Computed values

r2SCAN meta-GGA gives trigonal CGe13Si2 (space group P3m1, No. 156) (+2% (0001) biaxial strain) a strain normal to the (0001) plane of -0.535 %.
HISS+SOC predicts that a monoclinic Al2Ga3PAs4(010) slab (space group Cm, No. 8) (8.0 Å thick layer) has a surface ionization energy of 5.9 eV.
r2SCAN+SOC predicts that tetragonal InZn2AgTe4 (space group I-42m, No. 121) (remark: The undoped crystal's own electrons and holes change the coefficient by 10 μV/K or more up to 10¹⁸ per cm³ at 900 K, and the second set's often at heavier doping and lower temperature too. Those values hang on the gap, and on giving electrons and holes the same relaxation time. r2SCAN usually makes a gap too narrow. HSE06 gives these bands a gap of 1.28 eV) has a undoped Seebeck coefficient with scattering by density of states (600 K) of -738 μV/K and a undoped Seebeck coefficient with scattering by density of states (900 K) of -491 μV/K.
r2SCAN, without spin-orbit coupling, over all directions gives cubic magnesium metasilicate perovskite a mean electron effective mass of 0.47 electron masses.
r2SCAN+rVV10 predicts that C2/m NbTe2(20-1) on Fm-3m AgBr(111) (remark: this method failed a lab check: work of separation) has a work of separation of 0.372 J/m².
r2SCAN+U predicts that monoclinic MoZrO4 (space group C2/m, No. 12) (temperature: 600 K) has a lattice thermal conductivity within one 100 nm grain (a) of 5.5 W/(m K), a lattice thermal conductivity within one 100 nm grain (b) of 5.7 W/(m K) and a lattice thermal conductivity within one 100 nm grain (c) of 9.9 W/(m K).
r2SCAN meta-GGA gives a cubic ordered In0.25Ga0.75As(310) slab (space group P-43m, No. 215) a surface energy of 0.8 J/m².
r2SCAN meta-GGA predicts that La12AgAl3 (space group P4/mmm) has a resistivity times mean free path along worst axis of 19.6 ×10⁻¹⁶ Ω m².
HSE06+SOC gives electrons as charge carriers in orthorhombic LaGaO3 (lanthanum gallate) (space group Imma, No. 74) a highest power factor over relaxation time (300 K) of 2.7 ×10¹⁰ W/(m K² s), a highest power factor over relaxation time (600 K) of 7.9 ×10¹⁰ W/(m K² s) and a highest power factor over relaxation time (900 K) of 23 ×10¹⁰ W/(m K² s).
HSE06 hybrid DFT predicts that monoclinic Ag3CmF7 (space group Cm, No. 8) has a calculated least direct gap of 0.25 eV.
r2SCAN, Reuss's bound at 300 K predicts that stannite GaZn2CuS4 has a Reuss bulk modulus at 300 K by r2SCAN of 78.9 GPa.
r2SCAN+rVV10 predicts that monoclinic Ga2Te2Se (space group Cc, No. 9) has a nearest neighbours (Ga–Se) of 2.46 Å and a nearest neighbours (Ga–Te) of 2.54 Å.
r2SCAN+U predicts that CsCl-type europium(II) telluride has a mean spins with what they induce (Eu) of 6.98 μB.
r2SCAN meta-GGA predicts that monoclinic Mg2BiO4 (space group C2/m, No. 12) has a permittivity at 633 nm (ε1) of 4.2 and a permittivity at 633 nm (ε2) of 0.04.
r2SCAN meta-GGA gives triclinic Rb2Zn(H2P2O7)2·2H2O (space group P-1, No. 2) a rms displacement at 298 K (H, a) of 0.183 Å, a rms displacement at 298 K (H, b) of 0.178 Å, a rms displacement at 298 K (H, c) of 0.169 Å, a rms displacement at 298 K (P, a) of 0.107 Å, a rms displacement at 298 K (P, b) of 0.119 Å and a rms displacement at 298 K (P, c) of 0.106 Å.
HSE06 hybrid DFT gives trigonal ZrFeI6 (space group P-31m, No. 162) a sizes of the largest moments within atomic spheres (Fe) of 3.65 μB.
PBEsol0 gives monoclinic MgSr5O6 (space group C2/m, No. 12) a calculated smallest direct gap of 5.638 eV.
r2SCAN meta-GGA predicts that tetragonal PdCo2Ti2 (space group P4/mbm, No. 127) has a log moment slope with log volume of 2.51 and a hydrostatic bulk modulus of 165 GPa.
HSE06 hybrid DFT predicts that a monoclinic ordered ZnTe0.5S0.5(010) slab (space group Cm, No. 8) (Zn2TeS-terminated, with Zn2TeS beneath, from the bulk band edges) has a surface electron affinity of 3.6 eV.
r2SCAN meta-GGA predicts that tetragonal Al2USi (space group P4/mmm, No. 123) has a mean Bader basin volume (U) of 21.6 Å³, a mean Bader basin volume (Al) of 15.1 Å³ and a mean Bader basin volume (Si) of 21.4 Å³.
r2SCAN meta-GGA gives HfCoIr (space group Imma) a sizes of spin moments (with spin-orbit coupling, Co) of 1.71 μB, a sizes of spin moments (with spin-orbit coupling, Ir) of 0.22 μB and a net spin moment (with spin-orbit coupling) of 1.78 μB per formula unit.
r2SCAN+SOC predicts that hexagonal BiAgYb (space group P6_3mc, No. 186) (remark: The undoped crystal's own electrons and holes change the coefficient by 10 μV/K or more up to 10²¹ per cm³ at 300 K, up to 10²¹ at 600 K and up to 10²¹ at 900 K, and the second set's often at heavier doping and lower temperature too. Those values, of which some even have their sign reversed, hang on the overlap, and on giving electrons and holes the same relaxation time. r2SCAN can close a real gap) has a undoped conductivity over relaxation time (a, 300 K) of 62 ×10¹⁸ per Ω m s, a undoped conductivity over relaxation time (a, 600 K) of 110 ×10¹⁸ per Ω m s, a undoped conductivity over relaxation time (a, 900 K) of 160 ×10¹⁸ per Ω m s, a undoped conductivity over relaxation time (c, 300 K) of 25 ×10¹⁸ per Ω m s, a undoped conductivity over relaxation time (c, 600 K) of 40 ×10¹⁸ per Ω m s and a undoped conductivity over relaxation time (c, 900 K) of 60 ×10¹⁸ per Ω m s.
HSE06+SOC predicts that monoclinic Sn2Zr3S8 (space group C2/m, No. 12) has a undoped conductivity over relaxation time (best conducting, 600 K) of 0.00034 ×10¹⁸ per Ω m s, a undoped conductivity over relaxation time (best conducting, 900 K) of 0.017 ×10¹⁸ per Ω m s, a undoped conductivity over relaxation time (second, 600 K) of 0.00026 ×10¹⁸ per Ω m s, a undoped conductivity over relaxation time (second, 900 K) of 0.014 ×10¹⁸ per Ω m s, a undoped conductivity over relaxation time (third, 600 K) of 0.00021 ×10¹⁸ per Ω m s and a undoped conductivity over relaxation time (third, 900 K) of 0.011 ×10¹⁸ per Ω m s.
r2SCAN+rVV10 predicts that tetragonal YbCaRb2Sb2 (space group P-4m2, No. 115) has an electron density of states mass of 1.3 m_e, an effective density of conduction states at 300 K of 3.9e+19 per cm³, a distance to the next conduction band of 0.00 eV and a distance to the next valence band of 0.00 eV.
vdW-DF-cx gives rhombohedral AlCdSbSe (space group R3m, No. 160) an elastic constant C33 of 94.62 GPa, an elastic constant C44 of 17.32 GPa, a Poisson's ratio (Hill average) of 0.320, a longitudinal speed of sound in a polycrystal of 4.051 km/s, a transverse speed of sound in a polycrystal of 2.086 km/s and an elastic Debye temperature of 225.9 K.
r2SCAN+rVV10 predicts that orthorhombic CuIrGd (space group Imma, No. 74) has a volume of 17 Å³ per atom.
r2SCAN meta-GGA gives cubic FeTe2 (iron ditelluride) (space group Pa-3, No. 205) a formation energy of 0.0 eV per atom. In the lab, FeTe2 (Pnnm) shows a formation enthalpy of -17.2 kcal/mol (298 K).
v2-sregTM predicts that tetragonal NiCaSi3 (space group I4mm, No. 107) has a density of states within about 0.4 eV of the Fermi level of 0.282 states/eV per atom.
r2SCAN meta-GGA predicts that LaTl7 (space group Fm-3m) has a volume of 29 Å³ per atom.
HSE06 hybrid DFT predicts that a tetragonal CrCs4Te4(110) slab (space group I-42m, No. 121) (21.2 Å thick layer) has a largest spin moment on one atom of 3.087 μB.
r2SCAN meta-GGA predicts that tetragonal MgYLa (space group I4mm, No. 107) has a mean Bader basin volume (La) of 34.7 Å³, a mean Bader basin volume (Y) of 29.0 Å³ and a mean Bader basin volume (Mg) of 31.0 Å³.
r2SCAN meta-GGA gives trigonal Au3Ag7Sb (space group P3m1, No. 156) a states at Fermi level with spin-orbit coupling of 0.29 per eV per atom.